Computed values

- hexagonal lanthanum sesquioxide, O interstitial: HSE06 metastable ε(0/+) − Ev 0.53 eV, metastable Ec − ε(0/+) 4.77 eV, metastable ε(−/0) − Ev 2.99 eV, metastable Ec − ε(−/0) 2.32 eV, metastable ε(2−/−) − Ev 1.60 eV, metastable Ec − ε(2−/−) 3.71 eV